Calculated properties

With LDA, we obtain for a neutral O-site vacancy in rhombohedral Zr<sub>4</sub>C<sub>2</sub>NO in R-3m (32-atom host supercell) a density of states within about 0.4 eV of the Fermi level of 0.315 states/eV per atom. With r2SCAN, we obtain for monoclinic Ba<sub>2</sub>Nb<sub>2</sub>O<sub>7</sub> in C2/m a bulk modulus of 51 GPa. Calculations on tetragonal CaLaPd<sub>5</sub>Ga<sub>2</sub> in P4/mmm with r2SCAN yield a bulk modulus of 101 GPa. Calculations on tetragonal CuBeAsO<sub>4</sub> in I-4 with r2SCAN yield a hole mass (in the ab plane) of 6.5 m_e and a hole mass (along c) of 13 m_e. With r2SCAN, we obtain for CoP in Pnma a net moment of 0.14 μB per atom. With r2SCAN, we obtain for TaV<sub>2</sub> Laves phase in Fd-3m a rms displacement along one axis at 298 K (Ta) of 0.064 Å and a rms displacement along one axis at 298 K (V) of 0.071 Å. With r2SCAN, we obtain for CuPt-type InGaP<sub>2</sub> an energy of formation of -0.41 eV per atom. Calculations on tetragonal HfZrPt<sub>4</sub>Zn<sub>2</sub> in P4/mmm with r2SCAN yield a computed band gap with spin-orbit coupling of 0.00 eV. Calculations on Ta4Si in P2/c with r2SCAN yield a volume of 17.2 Å³ per atom. Calculations on monoclinic C<sub>16</sub>H<sub>6</sub>F<sub>4</sub>N<sub>4</sub> in P2<sub>1</sub>/c with r²SCAN+rVV10 yield an electrons per atom (filled shells, F 2p) of 5.2 and a band centre from the valence band top (filled shells, F 2p) of -6.34 eV. Calculations on the (101) surface of Rb4SSe in P4/mmm (9.0 Å film) with PBEsol yield a surface energy of 0.16 J/m². With r²SCAN+rVV10, we obtain for Tl3BiSe4 in R-3m a colour CIELAB (L*) of 74, a colour CIELAB (a*) of 2, a colour CIELAB (b*) of -5 and a colour CIELAB (C*) of 5. With r2SCAN, we obtain for hexagonal Sr<sub>2</sub>PdSi<sub>3</sub> in P6/mmm a field gradient Vzz (Pd) of 18.1 ×10²¹ V/m², a field gradient's asymmetry (Pd) of 0.00, a quadrupole coupling size (Pd) of 288 MHz, a highest NQR line (Pd) of 86.4 MHz, a field gradient Vzz (Si) of -2.13 ×10²¹ V/m² and a field gradient's asymmetry (Si) of 0.15. With r2SCAN, we obtain for monoclinic Sr<sub>3</sub>Au<sub>4</sub>Si<sub>2</sub> in C2/m a bulk modulus of 63 GPa. Calculations on orthorhombic WMo<sub>2</sub>Fe in Cmmm with r2SCAN yield a bulk modulus of 246 GPa. Calculations on the Co<sub>2</sub>FeAl (110)/Mg<sub>2</sub>GeO<sub>4</sub> (110) interface with r²SCAN+rVV10 yield a shortest distance across of 1.83 Å.